Boltzmann equation in PET-MAD, on a structure that the potential relaxed and DFT didn't run on monoclinic KNaSi₂ (No. 14), temperature: 300 finished: phonon ⟨Γ/ω⟩ at 300 K (MLIP, BTE) = 9.20 %